Simulation summary

Within MGGAC, AuAgS4 (P2/c, monoclinic) (+3% biaxial strain in the (001) plane, other dimensions held) is found to have a theoretical band gap of 0.92 eV.

Within HSE06, Rb2LiSrBr5 (Cmc21) is found to have a theoretical band gap of 5.54 eV.